We ran HSEsol on La12Mo11ReON35 (P1) and found that its conventional cell volume (60 atoms) is 948.0 Å³. We ran GGA-PBEsol on TeMoO6 (P4/mmm) and found that its unit cell volume is 108.7 Å³, its number of atoms in the cell is 8 and its volume per atom is 13.58 Å³. When ZnMgS2 (R-3m) is calculated with GGA-PBE, the volume of the unit cell (hexagonal axes) is 207.0 Å³ and the number of formula units Z is 3. When WSTe (R3m) is calculated with PBE+D3(BJ), the unit-cell volume (hexagonal axes, Z = 3) is 183.1 Å³. When nickel tungstate (NiWO4) (P2/c) is calculated with r2SCAN+rVV10, the unit cell volume is 125.9 Å³ and the number of atoms in the cell is 12. When SrSbFeMnO6 (R3) is calculated with GGA-PBE, the unit cell volume (hexagonal axes) is 363.7 Å³ and the number of atoms in the cell is 30. When AuSc2Mg (P4/mmm) is calculated with GGA-PBEsol, the unit cell volume (4 atoms) is 81.44 Å³. We ran r2SCAN+rVV10 on InHg2CsF6 (I-4) and found that its unit cell volume is 448.6 Å³ and its number of formula units Z is 2. When TiMn5O12 (C2/m) is calculated with HSE, the unit cell volume (Z = 2) is 334.8 Å³ and the volume per atom is 9.300 Å³. When Mg2SiS4 (Fd-3m) is calculated with GGA-PBEsol, the unit cell volume (Z = 8) is 1039 Å³. When PaSc2CaS6 (R3) is calculated with r²SCAN, the unit-cell volume (hexagonal axes, Z = 3) is 707.4 Å³. We ran DFT-LDA on selenium (Se) (R-3m) and found that its cell volume V (hexagonal axes, 6 atoms) is 141.0 Å³. When molybdenum(VI) oxide (MoO3) (Cmcm) is calculated with r2SCAN+rVV10, the volume of the conventional unit cell is 195.4 Å³ and the number of formula units Z is 4. When sodium pentafluorotellurate(IV) (NaTeF5) (Cm) is calculated with GGA-PBEsol, the cell volume is 224.6 Å³, the number of formula units Z is 2 and the volume per atom is 16.04 Å³. We ran vdW-DF-cx on CsTa3O12Se2 (P-3m1) and found that its conventional cell volume (18 atoms) is 281.5 Å³. We ran rev-vdW-DF2 on Ni5SiSe2 (I4/mmm) and found that its cell volume is 224.9 Å³, its number of formula units Z is 2 and its volume per atom is 14.06 Å³. When Al2Ga4InN7 (R3m) is calculated with r²SCAN, the unit cell volume (hexagonal axes) is 491.7 Å³ and the number of formula units Z is 3. When Fe5Pt6Ge (Immm) is calculated with r²SCAN, the conventional cell volume (Z = 2) is 338.2 Å³. When SnAg2GeBr6 (R3) is calculated with GGA-PBEsol, the unit cell volume (hexagonal axes) is 864.2 Å³ and the number of formula units Z is 3. When VKF2Cl2 (P4/mmm) is calculated with r²SCAN, the volume of the unit cell (Z = 1) is 122.0 Å³. We ran r²SCAN on Zn4Pd4Sr3 (Immm) and found that its unit cell volume is 486.9 Å³ and its number of atoms in the cell is 22. When Ca4Te3Se (Pm-3m) is calculated with SevenNet-0 (machine-learned potential), the volume of the unit cell is 251.3 Å³, the number of formula units Z is 1 and the volume per atom is 31.41 Å³. When Ag3CoZr4 (P4/mmm) is calculated with EAM (force field), the volume of the unit cell (8 atoms) is 154.0 Å³. When AuMgSr (Pnma) is calculated with GGA-PBE, the unit cell volume is 322.1 Å³ and the number of atoms in the cell is 12.